Calculations on tetragonal LiGe(101) in I4$_{1}$/a (Ge termination above 2 Li and, on the other side, Li termination above Li, Ge and Ge) with DFT-r2SCAN yield an average surface formation energy of 0.67 J/m2 and a mean surface stress (f$_{xx}$ + f$_{yy}$)/2 (tension positive) of 0.6 N/m.